Crystal, Symmetry, Functional, Result
ordered Cs2Te0.5Se0.5, P4/mmm, r2SCAN+rVV10 shifted to the HSE06 gap, long-wavelength refractive index 1.90; optical dielectric constant 3.61; refractive index at 589 nm 2.01; long-wavelength birefringence 0.005; Δn at 589 nm 0.008; lowest photon energy with direct absorption coefficient α_dir ≥ 1 μm⁻¹ 3.16 eV
ordered NaGaTe0.5Se1.5, C2, r2SCAN+rVV10 shifted to the HSE06 gap, long-wavelength refractive index 2.36; optical dielectric constant 5.56; refractive index at 589 nm 2.53; long-wavelength birefringence 0.110; Δn at 589 nm 0.117; lowest photon energy with direct absorption coefficient α_dir ≥ 1 μm⁻¹ 2.84 eV
Er2 O4 Sr1, Pnma, r2SCAN shifted to the HSE06 gap, long-wavelength refractive index 1.90; optical dielectric constant 3.63; refractive index at 589 nm 1.93; long-wavelength birefringence 0.034; Δn at 589 nm 0.036; Abbe number 47
Ag1 Br4 Y1, C2/m, r2SCAN+rVV10 shifted to the HSE06 gap, long-wavelength refractive index 1.95; optical dielectric constant 3.81; refractive index at 589 nm 2.00; long-wavelength birefringence 0.061; Δn at 589 nm 0.073; Abbe number 26
As2 Ba1 Zn2, P-3m1, r2SCAN shifted to the HSE06 gap, long-wavelength refractive index 3.29; optical dielectric constant 10.8; refractive index at 589 nm 4.22; long-wavelength birefringence 0.024; Δn at 589 nm 0.093; lowest photon energy with direct absorption coefficient α_dir ≥ 1 μm⁻¹ 1.55 eV
FePa2S6, P21/c, r2SCAN shifted to the HSE06 gap, long-wavelength refractive index 3.64; optical dielectric constant 13.2; refractive index at 589 nm 3.69; long-wavelength birefringence 0.264; Δn at 589 nm 0.510; lowest photon energy with direct absorption coefficient α_dir ≥ 1 μm⁻¹ 1.33 eV
KBi(SO4)Cl2, P212121, r2SCAN shifted to the HSE06 gap, long-wavelength refractive index 1.78; optical dielectric constant 3.18; refractive index at 589 nm 1.82; long-wavelength birefringence 0.054; Δn at 589 nm 0.066; Abbe number 31
Ac3 Al2 O9 Ti1, C2/m, r2SCAN+U shifted to the HSE06 gap, long-wavelength refractive index 2.05; optical dielectric constant 4.22; refractive index at 589 nm 2.09; long-wavelength birefringence 0.012; Δn at 589 nm 0.012; lowest photon energy with direct absorption coefficient α_dir ≥ 1 μm⁻¹ 2.63 eV
Ca2BiTaO6, P21/m, r2SCAN shifted to the HSE06 gap, long-wavelength refractive index 2.21; optical dielectric constant 4.90; refractive index at 589 nm 2.31; long-wavelength birefringence 0.101; Δn at 589 nm 0.131; lowest photon energy with direct absorption coefficient α_dir ≥ 1 μm⁻¹ 2.88 eV
ordered Ba0.5Ca0.5HgF4, I-4m2, r2SCAN shifted to the HSE06 gap, long-wavelength refractive index 1.63; optical dielectric constant 2.65; refractive index at 589 nm 1.65; long-wavelength birefringence 0.006; Δn at 589 nm 0.007; Abbe number 46
Al1 Bi2 Na3, Ibam, r2SCAN+rVV10 shifted to the HSE06 gap, long-wavelength refractive index 3.44; optical dielectric constant 11.9; refractive index at 589 nm 3.91; long-wavelength birefringence 0.320; Δn at 589 nm 1.076; lowest photon energy with direct absorption coefficient α_dir ≥ 1 μm⁻¹ 0.93 eV
YAsO3, R3m, r2SCAN shifted to the HSE06 gap, long-wavelength refractive index 1.81; optical dielectric constant 3.26; refractive index at 589 nm 1.84; long-wavelength birefringence 0.061; Δn at 589 nm 0.068; Abbe number 36
P3 Re1, Pnma, r2SCAN shifted to the HSE06 gap, long-wavelength refractive index 4.43; optical dielectric constant 19.6; refractive index at 589 nm 4.26; long-wavelength birefringence 0.531; Δn at 589 nm 0.718; lowest photon energy with direct absorption coefficient α_dir ≥ 1 μm⁻¹ 0.58 eV
Cu3Co3Te2O16, P1, r2SCAN+U shifted to the HSE06 gap, long-wavelength refractive index 2.91; optical dielectric constant 8.44; refractive index at 589 nm 2.85; long-wavelength birefringence 0.484; Δn at 589 nm 0.259; lowest photon energy with direct absorption coefficient α_dir ≥ 1 μm⁻¹ 1.53 eV
Br1 Cl4 Li1, P-1, r2SCAN+rVV10 shifted to the HSE06 gap, long-wavelength refractive index 2.17; optical dielectric constant 4.72; refractive index at 589 nm 2.36; long-wavelength birefringence 0.927; Δn at 589 nm 1.188; Abbe number 7.5
Br4 Na2 Np1 O2, C2/m, r2SCAN+rVV10 shifted to the HSE06 gap, long-wavelength refractive index 1.86; optical dielectric constant 3.45; refractive index at 589 nm 1.93; long-wavelength birefringence 0.129; Δn at 589 nm 0.204; lowest photon energy with direct absorption coefficient α_dir ≥ 1 μm⁻¹ 2.96 eV